[MVS] rhombohedral CaPbTl2Se2Br2 (R3m, no. 160), 1 + 1 superlattice: conduction-band effective mass = 0.51 m₀
[r²SCAN] tetragonal Sc4MgAg (P4/mmm, no. 123): rigidity modulus = 31.3 GPa, elastic modulus = 79.9 GPa, Poisson's ratio σ = 0.28, ρ = 3.78 g/cm^3, bulk modulus B = 59.3 GPa, universal anisotropy index A^U = 2.3
[r2SCAN+rVV10] trigonal Cs2KSb2Cl9 (P-3m1, no. 164): 5p-projected electron count per Sb site in the occupied bands = 2.0, 3p-projected electron count per Cl site in the occupied bands = 5.5, VBM-referenced center of mass of the occupied Cl 3p partial DOS = -3.01 eV
[r2SCAN+U] FeAlW2O8 (P-1): second-order elastic constant C45 = 10.6 GPa, second-order elastic constant C46 = -12.3 GPa, second-order elastic constant C56 = -6.9 GPa